wurtzite zinc oxide
functional: r²SCAN+D4
heat of formation: -1.67 eV per atom
measured: formation enthalpy = -348 kJ/mol (zincite, 298 K)

Ag2PtZrO5 (silver platinum zirconium oxide) (space group C2/m, #12)
functional: r2SCAN
heat of formation: -1.43 eV per atom

Mn2AlO2F3 (space group P-1)
functional: r²SCAN+U
heat of formation: -2.94 eV per atom

Al4PAsBiSb (space group Pm, #6)
functional: PET-MAD-S 1.6 (machine-learned potential)
heat of formation: -0.31 eV per atom